{"formula": "MgCd3ZnS3Se2", "sg": "P1", "case": "P1 order with 45% unlike pairs", "xc": "HSE06", "E − E(Cm order, 37% unlike pairs) [meV/atom]": -7.797}